Computed values

Formula & Space group & Method & Result \\
\hline
V2IrCo2 & #127 & PET-OMat-S (machine-learned potential) & conventional cell volume (Z = 2) 123.1 Å³ \\
LaBrClI & #6 & HSE06 & unit cell volume (8 atoms) 259.1 Å³ \\
C8H6CrSe4 & #2 & LDA & conventional cell volume 541.2 Å³; number of atoms in the cell 38 \\
Pb6B10O21 & #2 & r²SCAN & cell volume V 460.3 Å³; number of atoms in the cell 37 \\
CdPtAgAu5 & #71 & TM & unit cell volume 271.6 Å³; number of atoms in the cell 16 \\
HoRh3Ni3Si4 & #187 & GGA-PBE & cell volume V (11 atoms) 150.8 Å³; volume per atom 13.71 Å³ \\
Pt2Cu3Al3 & #187 & GGA-PBEsol & cell volume V (8 atoms) 117.5 Å³; volume per atom 14.69 Å³ \\
zincblende GeC & #216 & GGA-PBE & unit-cell volume 97.70 Å³; number of formula units Z 4 \\